Computed values

Q: What does PET-OMat-S (machine-learned potential) give for tetragonal PtFe2CoNi (P4mm, no. 99)?
A: The volume of the unit cell (Z = 2) is 123.1 Å³ and the volume per atom is 12.31 Å³.

Task: estimate the r²SCAN result for monoclinic AuAlSi2 (P2_1/m, no. 11).
Answer: volume of the unit cell 918.7 Å³, number of atoms in the cell 48 and volume per atom 19.14 Å³